CoCrS3 (P21/m, #11) (temp. 300 K) was studied in r²SCAN, where its median phonon group velocity (heat-carrying modes, minimum-κ direction) equals 2.1 km s⁻¹ and its median relaxation time of heat-carrying phonons along the lowest-κ direction equals 25 ps.
Mg3Pt2 (Immm, #71) was studied in r²SCAN, where its total DOS at the Fermi energy calculated with SOC equals 0.29 per eV per atom and its cohesive energy with SOC equals 3.85 eV/atom.
Within r2SCAN+rVV10, RbTa2Se4 (C2/m, #12) is found to have a calculated band gap with SOC of 0.00 eV.
Cs2Bi2MnS5 (Pnma, #62) was studied in r2SCAN+rVV10, where its magnetic moment equals 0.00 μB/atom.
Within r2SCAN+rVV10 shifted to the HSE06 gap, Tl2RuBrCl5 (Fmm2, #42) is found to have a calculated offset of the absorption onset above the band gap of 0.08 eV, a direct optical absorption onset E_onset at 10 μm⁻¹ of 2.46 eV, an α_direct at λ = 589 nm of 4.3 per μm and an ideal solar cell efficiency for a 0.5 μm thick absorber with direct absorption only of 20.9 %.
Within r²SCAN, the (103) surface of PdZnIn (Pnma) is found to have a specific surface energy of 0.93 J/m2.
CaCrP2O7 (P-1, #2) was studied in r2SCAN+U, where its elastic stiffness C24 equals 9.3 GPa, its elastic stiffness C25 equals 0.0 GPa, its elastic stiffness C26 equals 21.0 GPa, its elastic stiffness C34 equals 3.6 GPa, its elastic stiffness C35 equals -16.8 GPa and its elastic stiffness C36 equals -8.2 GPa.
Within r²SCAN, Y3Pd2Zn7 (R-3m, #166) is found to have a free-carrier plasma energy without interband screening of 4.14 eV, a lowest plasmon energy of 12.81 eV, a plasmonic FOM (−Re ε/Im ε) at 633 nm of 1.2, a solar absorptance of an opaque sample of 31 %, a visible light transmittance of a 10 nm film of 46 % and a spectral extent of optical hyperbolicity of 0.00 eV.